Computed values

r2SCAN predicts that In1 S21 Si3 Y9 [R3, No. 146] has a hull distance of 1 meV atom⁻¹, an atomisation energy per atom of 5.25 eV atom⁻¹ and a mass density of 3.84 g/cm3. r²SCAN+rVV10 gives Ac2 Bi1 K3 S6 [C2/m, No. 12] a hull distance of 3 meV atom⁻¹, an atomisation energy per atom of 4.40 eV atom⁻¹, a mass density of 4.58 g/cm3 and a spin-orbit-corrected formation energy per atom of -1.744 eV atom⁻¹. r²SCAN+U gives C1 Na1 Np1 O5 [Pmn2$_{1}$, No. 31] a hull distance of 0.0 meV atom⁻¹ and a mass density of 5.14 g/cm3. r²SCAN+rVV10 gives Li1 Np2 Rb3 Se6 [C2/m, No. 12] a hull distance of 11 meV atom⁻¹, an atomisation energy per atom of 4.11 eV atom⁻¹, a mass density of 5.54 g/cm3 and a spin-orbit-corrected formation energy per atom of -1.589 eV atom⁻¹. r²SCAN+rVV10 predicts that C$_{13}$H$_{9}$BrF$_{5}$N [Pc, No. 7] has a hull distance of 313 meV atom⁻¹, an atomisation energy per atom of 4.94 eV atom⁻¹ and a mass density of 1.80 g/cm3. r2SCAN predicts that Ge1 Ir1 Se1 [P2$_{1}$, No. 4] has a hull distance of 43 meV atom⁻¹, an atomisation energy per atom of 4.97 eV atom⁻¹, a mass density of 10.55 g/cm3 and a spin-orbit-corrected formation energy per atom of -0.449 eV atom⁻¹. r2SCAN predicts that Ba3 In2 O5 Te1 [P4/mmm, No. 123] has a hull distance of 0.0 meV atom⁻¹, an atomisation energy per atom of 4.78 eV atom⁻¹, a mass density of 6.48 g/cm3 and a spin-orbit-corrected formation energy per atom of -2.291 eV atom⁻¹. r2SCAN predicts that KDyMo2O8 [Pbcn] (remark: 4f levels left out) has a hull distance of 0.0 meV atom⁻¹ and a mass density of 4.67 g/cm3. r2SCAN predicts that O6 Rh1 Sb1 Sr2 [P2$_{1}$/c, No. 14] has a hull distance of 19 meV atom⁻¹, an atomisation energy per atom of 5.00 eV atom⁻¹, a mass density of 6.54 g/cm3 and a spin-orbit-corrected formation energy per atom of -2.133 eV atom⁻¹. r²SCAN+U gives Li3FeF6 [Pna21] a hull distance of 0.0 meV atom⁻¹ and a mass density of 3.15 g/cm3. r²SCAN+U gives Ce1 Ga2 I6 In1 [R3, No. 146] a hull distance of 85 meV atom⁻¹ and a mass density of 4.35 g/cm3. r²SCAN+rVV10 gives Br8 Ga2 In1 Na1 [P$\bar{3}$, No. 147] a hull distance of 11 meV atom⁻¹, an atomisation energy per atom of 2.87 eV atom⁻¹ and a mass density of 4.06 g/cm3. r2SCAN gives RaPdF4 [Cmc21] a hull distance of 0.0 meV atom⁻¹, an atomisation energy per atom of 4.28 eV atom⁻¹, a mass density of 6.67 g/cm3 and a spin-orbit-corrected formation energy per atom of -2.768 eV atom⁻¹. r²SCAN+rVV10 predicts that Cl2 O3 Sb2 Zn1 [Pnma, No. 62] has a hull distance of 0.0 meV atom⁻¹, an atomisation energy per atom of 3.78 eV atom⁻¹, a mass density of 4.69 g/cm3 and a spin-orbit-corrected formation energy per atom of -1.461 eV atom⁻¹. r²SCAN+rVV10 gives Cl6 Li1 Nb1 Tl1 [P$\bar{3}$1c, No. 163] a hull distance of 51 meV atom⁻¹, an atomisation energy per atom of 3.68 eV atom⁻¹, a mass density of 3.53 g/cm3 and a spin-orbit-corrected formation energy per atom of -1.594 eV atom⁻¹. r²SCAN+rVV10 predicts that Li1 Pu1 Sr1 Te3 [P2$_{1}$/m, No. 11] has a hull distance of 41 meV atom⁻¹, an atomisation energy per atom of 3.99 eV atom⁻¹, a mass density of 6.12 g/cm3 and a spin-orbit-corrected formation energy per atom of -1.502 eV atom⁻¹.